Simulation summary

According to HSE06, a Mg–F defect pair (Mg_Zn–F_i) in monoclinic InGaZnO4 in P2/m, monoclinic (ordered alloy phase) (remark: Mg_Zn–F_i(+1) can rearrange into a lower defect; Mg_Zn–F_i can rearrange into a lower defect; the host may rearrange around Mg_Zn–F_i(+1)) has a (+/2+) level relative to the valence band maximum of 0.03 eV, a (+/2+) level's depth below the conduction band minimum of 2.96 eV, a (0/+) level relative to the valence band maximum of 0.41 eV and a (0/+) level's depth below the conduction band minimum of 2.58 eV. At the HSE06 level, a Te vacancy in monoclinic CaTe2O5 in P2_1/c, monoclinic (Wyckoff position 4e at (0.26, 0.68, 0.22)) shows a (0/+) level relative to the valence band maximum of 1.18 eV, a (0/+) level's depth below the conduction band minimum of 3.53 eV, a (-/0) level relative to the valence band maximum of 2.31 eV and a (-/0) level's depth below the conduction band minimum of 2.41 eV. At the r²SCAN with HSE06 band edges level, Zr at the Y position in N-wollastonite (YSiO2N) in C2/c, monoclinic (Wyckoff position 4e at (0, 0.01, 0.25)) (remark: By its imaginary polar vibration the perfect crystal would distort at 0 K, and these numbers are for the undistorted form) shows a (0/+) level relative to the valence band maximum of 4.73 eV and a (0/+) level's depth below the conduction band minimum of 1.04 eV. At the HSE06 level, Ti at the Ta position in monoclinic Ca2Ta2O7 in C2/m, monoclinic (remark: further charges may be stable) shows a (-/+) level relative to the valence band maximum of 1.38 eV and a (-/+) level's depth below the conduction band minimum of 4.87 eV. According to r2SCAN, Si at the Hf position in orthorhombic HfO2 in Pca2_1, orthorhombic has a (0/+) level relative to the valence band maximum of 0.28 eV, a (-/0) level relative to the valence band maximum of 4.11 eV and a (2-/-) level relative to the valence band maximum of 4.37 eV. According to HSE06, Zr on La's site in SrLaAsSe in R3m has a (0/+) level relative to the valence band maximum of 1.35 eV and a (0/+) level's depth below the conduction band minimum of 0.02 eV. According to PBE0, a Ge–vacancy defect pair (Ge_Al–V_N) in 2H-AlN (remark: a lower state of Ge_Al–v_N(-3) may be missing) has a (3-/2-) level relative to the valence band maximum of 5.18 eV. At the DD-RSH-CAM level, a Te interstitial in wurtzite MgTe in P6_3mc, hexagonal shows a (+/2+) level relative to the valence band maximum of 0.77 eV, a (+/2+) level's depth below the conduction band minimum of 3.31 eV, a (0/+) level relative to the valence band maximum of 0.86 eV, a (0/+) level's depth below the conduction band minimum of 3.21 eV, a (2-/0) level relative to the valence band maximum of 2.78 eV and a (2-/0) level's depth below the conduction band minimum of 1.29 eV. According to r2SCAN, La at the Hf position in HfZrO4 in Pc, monoclinic (ordered alloy phase) has a (-/0) level relative to the valence band maximum of 0.15 eV. At the r²SCAN with HSE06 band edges level, a Sb vacancy in tetragonal Ti2Pd2AlSb in I-42d, tetragonal shows a (0/+) level relative to the valence band maximum of 0.54 eV, a (0/+) level's depth below the conduction band minimum of 0.33 eV, a (-/0) level relative to the valence band maximum of 0.66 eV, a (-/0) level's depth below the conduction band minimum of 0.21 eV, a (2-/-) level relative to the valence band maximum of 0.80 eV and a (2-/-) level's depth below the conduction band minimum of 0.07 eV. According to r²SCAN+rVV10 with HSE06 band edges, an O vacancy in monoclinic C8H12Br2O4 in P2_1/c, monoclinic (Wyckoff position 4e at (0.12, 0.07, 0.11)) (remark: Its formation energy is below zero at every Fermi level, so either the crystal takes up this defect in bulk, or a competing phase that would limit it isn't listed) has a (-/0) level relative to the valence band maximum of 4.62 eV and a (-/0) level's depth below the conduction band minimum of 1.06 eV. At the r²SCAN+rVV10 with HSE06 band edges level, P at the S position in rhombohedral CsTmS2 in R-3m, rhombohedral (remark: 4f levels left out) shows a (2+/3+) level relative to the valence band maximum of 0.44 eV, a (2+/3+) level's depth below the conduction band minimum of 2.57 eV, a (+/2+) level relative to the valence band maximum of 0.61 eV, a (+/2+) level's depth below the conduction band minimum of 2.39 eV, a (0/+) level relative to the valence band maximum of 0.84 eV and a (0/+) level's depth below the conduction band minimum of 2.17 eV. At the r²SCAN+rVV10 with HSE06 band edges level, a Te vacancy in orthorhombic ZnBeTe2 in Pmn2_1, orthorhombic (crystallographic site 2a located at 0, 0.86, 0.23) (remark: further charges may be stable) shows a (0/2+) level relative to the valence band maximum of 0.63 eV, a (0/2+) level's depth below the conduction band minimum of 1.99 eV, a (2-/0) level relative to the valence band maximum of 1.56 eV and a (2-/0) level's depth below the conduction band minimum of 1.06 eV. At the r²SCAN+rVV10 with HSE06 band edges level, N at the Se position in triclinic Nb2Se9 in P-1, triclinic (atomic position 2i: 0.08, 0.84, 0.17) shows a (0/+) level relative to the valence band maximum of 0.43 eV, a (0/+) level's depth below the conduction band minimum of 1.05 eV, a (-/0) level relative to the valence band maximum of 1.04 eV and a (-/0) level's depth below the conduction band minimum of 0.44 eV. At the HSE06 level, a B–Li defect pair (B_Mg–Li_Mg) in cubic MgO in Fm-3m, cubic shows a (0/+) level relative to the valence band maximum of 0.26 eV, a (0/+) level's depth below the conduction band minimum of 6.28 eV, a (-/0) level relative to the valence band maximum of 6.37 eV and a (-/0) level's depth below the conduction band minimum of 0.17 eV. According to HSE06, Ta vacancy in Sr2InTaO6 in C2/m has a (-/+) level relative to the valence band maximum of 1.63 eV, a (-/+) level's depth below the conduction band minimum of 4.09 eV, a (3-/-) level relative to the valence band maximum of 2.26 eV and a (3-/-) level's depth below the conduction band minimum of 3.46 eV. According to r²SCAN with HSE06 band edges, Sn vacancy in Er3CuSnS7 in P63 (remark: further charges may be stable; 4f levels left out) has a (0/2+) level relative to the valence band maximum of 0.78 eV, a (0/2+) level's depth below the conduction band minimum of 1.70 eV, a (2-/0) level relative to the valence band maximum of 1.26 eV, a (2-/0) level's depth below the conduction band minimum of 1.23 eV, a (4-/3-) level relative to the valence band maximum of 1.93 eV and a (4-/3-) level's depth below the conduction band minimum of 0.56 eV. At the DD-RSH-CAM level, Zn on Cu's site in CuPN2 in I-42d shows a (0/+) level relative to the valence band maximum of 4.08 eV and a (0/+) level's depth below the conduction band minimum of 0.05 eV. According to r2SCAN, Ni at an interstitial site in amorphous Ta28.57O71.43 (at.%) (site-to-site average) (remark: the same calculation in HSE06 failed its lab check; a learned potential made the glass) has a (2+/3+) level relative to the valence band maximum of 0.52 eV, a (+/2+) level relative to the valence band maximum of 2.45 eV and a (0/+) level relative to the valence band maximum of 3.28 eV. At the r²SCAN with HSE06 band edges level, Mg at the Ga position in monoclinic GaAl2P3 in Cc, monoclinic shows a (-/0) level relative to the valence band maximum of 0.08 eV and a (-/0) level's depth below the conduction band minimum of 2.21 eV. According to r²SCAN with HSE06 band edges, H at an interstitial site in orthorhombic LaZn3As3 in Pnma, orthorhombic has a (0/+) level relative to the valence band maximum of 0.44 eV, a (0/+) level's depth below the conduction band minimum of 0.01 eV, a (-/0) level relative to the valence band maximum of 0.44 eV and a (-/0) level's depth below the conduction band minimum of 0.00 eV. At the HSE06 level, Zr at the La position in orthorhombic La2CuGaSe5 in Cmc2_1, orthorhombic (crystallographic site 4a located at 0, 0.12, 0) (remark: further charges may be stable) shows a (0/+) level relative to the valence band maximum of 1.25 eV and a (0/+) level's depth below the conduction band minimum of 0.16 eV. At the DD-RSH-CAM level, a Se vacancy in tetragonal Mg2Zn3SeS4 in I-4m2, tetragonal (remark: further charges may be stable) shows a (0/2+) level relative to the valence band maximum of 2.21 eV, a (0/2+) level's depth below the conduction band minimum of 2.05 eV, a (-/0) level relative to the valence band maximum of 3.97 eV and a (-/0) level's depth below the conduction band minimum of 0.28 eV. According to HSE06, a Si–Ti defect pair (Si_C–Ti_Si) in 4H-SiC has a (+/3+) level relative to the valence band maximum of 0.27 eV, a (+/3+) level's depth below the conduction band minimum of 2.87 eV, a (0/+) level relative to the valence band maximum of 0.69 eV, a (0/+) level's depth below the conduction band minimum of 2.45 eV, a (-/0) level relative to the valence band maximum of 2.92 eV and a (-/0) level's depth below the conduction band minimum of 0.22 eV.